First-principles data

- Sc2Mg3Pt4 (C2/m): DFT (r2SCAN) reflectivity at 450 nm 45 %, reflectivity at 550 nm 58 %, reflectivity at 633 nm 67 %, reflectivity at 650 nm 67 %